| Formula | Symmetry | Method | Remark | Result |
|---|---|---|---|---|
| Rb$_2$TeCl$_6$ | No. 87 | HSE06 | - | unit cell volume 576.6 Å³; number of formula units Z 2; volume per atom 32.03 Å³ |
| Mn$_3$Ni | No. 221 | PBEsol | doubtful | unit cell volume 41.01 Å³; number of atoms in the cell 4 |
| Al$_2$MoVN$_4$ | No. 156 | PBEsol | - | unit cell volume 71.45 Å³; number of formula units Z 1 |
| LaRuF$_6$ | No. 225 | r²SCAN | - | unit cell volume 644.2 Å³; number of formula units Z 4 |
| BaSmCuS$_3$ | No. 63 | r²SCAN | - | unit cell volume 574.1 Å³; number of formula units Z 4; volume per atom 23.92 Å³ |
| Co$_2$PdNi$_4$ | No. 160 | SevenNet-l3i5 (machine-learned potential) | - | unit cell volume (hexagonal axes) 242.0 Å³; number of formula units Z 3; volume per atom 11.52 Å³ |
| HfPtO4 | Cmmm | MS-B86bl | - | unit cell volume 142.2 Å³; number of formula units Z 2 |
| Ga$_2$BNP$_2$ | No. 8 | PBEsol | - | unit cell volume 168.4 Å³; number of formula units Z 2 |
| soda niter (NaNO$_3$) | - | r²SCAN | - | unit cell volume (hexagonal axes, Z = 6) 365.4 Å³; volume per atom 12.18 Å³ |
| CsPtO6I | P312 | PBEsol | - | unit cell volume (9 atoms) 158.6 Å³ |
| Y6BiSb2Se3 | C2/m | r2SCAN+rVV10 | - | unit cell volume 643.0 Å³; number of formula units Z 2 |
| spinel ZnGa2O4 | Fd-3m | r2SCANh | - | unit cell volume (Z = 8) 572.3 Å³; volume per atom 10.22 Å³ |
| InTe | No. 194 | PET-MAD-S 1.6+D3(BJ) (machine-learned potential) | - | unit cell volume (Z = 4) 283.4 Å³; volume per atom 35.42 Å³ |
| Ca$_2$Fe$_2$O$_5$ | No. 62 | r2SCAN+D3 | - | unit cell volume 439.9 Å³; number of formula units Z 4 |
| Fe$_2$CoPd | No. 123 | MACE-MPA-0 (machine-learned potential) | - | unit cell volume (Z = 1) 51.65 Å³; volume per atom 12.91 Å³ |
| BaAg$_2$Sn$_3$ | No. 191 | PET-OMat-S (machine-learned potential) | - | unit cell volume (6 atoms) 166.8 Å³ |